Calculated properties

crystal & symmetry & theory & result \\
\hline
PbCoIrMn & F-43m, no. 216 & HSE06 & net spin moment 1.42 μB per atom \\
Zn₃NbTi₄ & Pmmm, no. 47 & r2SCAN & V_zz at the Nb nucleus 4.72 ×10²¹ V/m²; Nb-site field-gradient asymmetry parameter 0.93; size of the Nb NMR quadrupolar coupling C_Q 36.5 MHz; Nb NQR frequency ν_NQR (highest line) 5.64 MHz \\